| Crystal | Symmetry | Method | Result |
|---|---|---|---|
| In5Ta5O4(CN2)F20 | Cm | HSE06 | volume of the unit cell (Z = 2) 1572 Å³ |
| Pt5ZnAl2 | Cmmm | PET-OMat-S (machine-learned potential) | cell volume V 237.3 Å³; number of atoms in the cell 16; volume per atom 14.83 Å³ |
| CuPt-ordered InGaSb2 | R3m | PBE | cell volume V (hexagonal axes) 397.8 Å³; number of formula units Z 3 |
| Mo2RhPt | Cmmm | LAK | unit cell volume (8 atoms) 123.0 Å³ |
| TaCN3 | Pnma | r2SCAN+rVV10 | conventional cell volume (Z = 8) 489.2 Å³ |
| Ni2N3O3F7 | Cm | r2SCAN+rVV10 | unit cell volume 333.6 Å³; number of atoms in the cell 30 |
| FeTa2Se5 | Cmcm | r2SCAN+rVV10 | unit cell volume 711.4 Å³; number of atoms in the cell 32 |
| Na6ZnSn2 | C2/m | r²SCAN | unit cell volume 504.7 Å³; number of formula units Z 2 |
| ordered Zr0.6Ti0.4N | C2/m | PBE | volume of the conventional unit cell 224.1 Å³; number of atoms in the cell 20; volume per atom 11.20 Å³ |
| Cs2CuNbSe4 | Fddd | BLYP | conventional cell volume 2502 Å³; number of formula units Z 8; volume per atom 39.10 Å³ |
| LuSc2CoSi3 | C2/m | PBE | unit-cell volume 484.7 Å³; number of atoms in the cell 28; volume per atom 17.31 Å³ |
| yttrium chromate(V) | I41/amd | HSE06 | unit-cell volume 314.4 Å³; number of formula units Z 4; volume per atom 13.10 Å³ |
| Cs2ZnO2 | I4/mmm | r²SCAN | volume of the conventional unit cell 269.8 Å³; number of atoms in the cell 10 |
| CdZn3S4 | P3m1 | PET-OMAD-S (machine-learned potential) | unit-cell volume 164.2 Å³; number of formula units Z 1 |
| Fe3Rh4Zn | R-3m | r²SCAN | volume of the conventional unit cell (hexagonal axes, 24 atoms) 321.4 Å³; volume per atom 13.39 Å³ |
| K3ScSi2O7 | P63/mmc | r2SCAN+rVV10 | unit cell volume 371.5 Å³; number of atoms in the cell 26 |
| InNi2Sn | P4/mmm | SCAN+rVV10 | volume of the unit cell (Z = 1) 59.78 Å³; volume per atom 14.95 Å³ |
| BaAl4 | I4/mmm | r²SCAN | unit cell volume (10 atoms) 235.8 Å³ |
| LiPdF4 | I41md | r²SCAN | volume of the unit cell (Z = 4) 283.2 Å³ |
| Nb2CSTe | P3m1 | SevenNet-l3i5+D3(BJ) (machine-learned potential) | unit cell volume (5 atoms) 86.81 Å³ |
| Ti8C5 | R-3m | PET-OMat-S (machine-learned potential) | cell volume V (hexagonal axes) 485.1 Å³; number of atoms in the cell 39 |
| ruthenium diselenide | P63/mmc | PBE+D3(BJ) | volume of the conventional unit cell 117.3 Å³; number of formula units Z 2 |
| Y3Au2 | P4/mbm | MACE-MPA-0 (machine-learned potential) | cell volume V (10 atoms) 257.9 Å³; volume per atom 25.79 Å³ |
| Ba2Ag2Pd2Sb3 | I-4m2 | r²SCAN | unit cell volume 493.4 Å³; number of atoms in the cell 18; volume per atom 27.41 Å³ |